First-principles data

[TM] CuY3N (space group Pm-3m): unit-cell volume (Z = 1) = 105.0 Å³
[r²SCAN] WNi2Pd2 (space group Cm): unit-cell volume = 131.8 Å³, number of formula units Z = 2, volume per atom = 13.18 Å³